DFT results

orthorhombic AlIn3As2Sb2 (No. 38) | HSE06 | calculated smallest direct gap 0.419 eV
Rb3KI4 (Cmmm), -1% biaxial strain in the (001) plane | HSE06 | calculated smallest direct gap 4.852 eV
cubic BiTiBaNaO6 (No. 216) | optB88-vdW | calculated smallest direct gap 0.812 eV
rhombohedral HfMgN2 (No. 166) | OFR2 | calculated smallest direct gap 2.462 eV
monoclinic C12Cl8N4S2 (No. 12) | r2SCAN+D4 | calculated smallest direct gap 0.199 eV
rhombohedral Sc2GeAt2 (No. 166) | HSE06+D3(BJ) | calculated smallest direct gap 1.320 eV
monoclinic Sn3Ca2O8 (No. 12), +1% [010] uniaxial strain | HSE06 | calculated smallest direct gap 4.538 eV
orthorhombic Au2Rb2SeTe(010) slab (No. 38), 10.5 Å thick film | HSEsol (remark: doubtful: the cells may differ in a second way, such as a distortion that only some of them made, so their differences needn't come from the stated change) | calculated smallest direct gap 2.395 eV